Computed values

When monoclinic K4CuIn5Se10 [Cc, no. 9] is calculated with DFT-r2SCAN, the cell volume is 2347 Å³ and the number of formula units Z is 4.
We ran DFT (LDA) on rhombohedral TlAl7 [R-3m, no. 166] and found that its cell volume (hexagonal axes) is 424.4 Å³ and its number of atoms in the cell is 24.
We ran DFT-r2SCAN on NbMoNiAl [F-43m] and found that its cell volume is 235.3 Å³ and its number of atoms in the cell is 16.
When tetragonal FeGa2Te4 [P-42m, no. 111] is calculated with HISS (remark: not the ground state), the cell volume is 215.7 Å³ and the number of atoms in the cell is 7.
When hexagonal MgCu2Ga [P6_3/mmc, no. 194] is calculated with DFT-r2SCAN, the cell volume (Z = 2) is 117.3 Å³.
When tetragonal Zr3Co2Ni2Sn3 [I-4m2, no. 119] is calculated with DFT-PBEsol, the cell volume is 344.0 Å³ and the number of formula units Z is 2.
We ran SevenNet-l3i5 (machine-learned potential) on antifluorite Na2Se and found that its cell volume is 320.8 Å³ and its number of formula units Z is 4.
When tetragonal Ti2CoH8 [I4/mmm, no. 139] is calculated with DFT-r2SCAN, the cell volume is 125.4 Å³ and the number of formula units Z is 2.
We ran DFT-HSE06 on wurtzite-derived BeCN2 and found that its cell volume is 96.96 Å³ and its number of formula units Z is 4.
We ran rev-vdW-DF2 on hexagonal BP [P6_3/mmc, no. 194] and found that its cell volume is 63.84 Å³, its number of formula units Z is 2 and its volume per atom is 15.96 Å³.
When rhombohedral SnHgS2 [R3m, no. 160] is calculated with rev-vdW-DF2, the cell volume (hexagonal axes, Z = 3) is 314.9 Å³ and the volume per atom is 26.24 Å³.
We ran DFT-r2SCAN on SnZnSeTe [Pm] and found that its cell volume is 123.5 Å³ and its number of formula units Z is 1.